Calculated properties

With r²SCAN, we obtain for MgNi2P2 in I4/mmm a magnesium electric field gradient (Vzz) of -0.39 ×10²¹ V/m², a ηQ(Mg) of 0.00, an absolute value of eQV_zz/h at the magnesium nucleus of 1.86 MHz, a highest-frequency Mg NQR line of 0.557 MHz, a nickel electric field gradient (Vzz) of 0.76 ×10²¹ V/m² and a ηQ(Ni) of 0.00. With r²SCAN, we obtain for ScHf2Ru3 in P4/mmm a scandium electric field gradient (Vzz) of -0.24 ×10²¹ V/m², a ηQ(Sc) of 0.00, an absolute value of eQV_zz/h at the scandium nucleus of 1.26 MHz, a highest-frequency Sc NQR line of 0.269 MHz, a hafnium electric field gradient (Vzz) of 0.96 ×10²¹ V/m² and a ηQ(Hf) of 0.00. Calculations on AgTe2Cl in P21/c with r2SCAN+rVV10 yield a silver electric field gradient (Vzz) of -1.36 ×10²¹ V/m², a ηQ(Ag) of 0.68, a chlorine electric field gradient (Vzz) of -6.40 ×10²¹ V/m², a ηQ(Cl) of 0.45, an absolute value of eQV_zz/h at the chlorine nucleus of 12.6 MHz and a highest-frequency Cl NQR line of 6.53 MHz. Calculations on K2CdCl3F in Immm with r2SCAN+rVV10 yield a potassium electric field gradient (Vzz) of -0.71 ×10²¹ V/m², a ηQ(K) of 0.12, an absolute value of eQV_zz/h at the potassium nucleus of 1.03 MHz, a highest-frequency K NQR line of 0.515 MHz, a cadmium electric field gradient (Vzz) of -5.51 ×10²¹ V/m² and a ηQ(Cd) of 0.30.